Calculations on the Mössbauer signal from 193Ir nuclei in orthorhombic Ir3Rh3Ta2 in Pmmm with r2SCAN meta-GGA yield an average isomer shift relative to Ir metal of 0.75 mm/s.